First-principles data

formula & functional & radiative coefficient B [10⁻¹⁰ cm³/s] & log10 of the direct hole Auger coefficient Cp [cm⁶/s] & height of the lowest X or L valley [eV] \\
\hline
GaIn3As4 under +1.2% strain & VASP (HSE06, coarse mesh) & 0.524 & -27.43 & 0.666 \\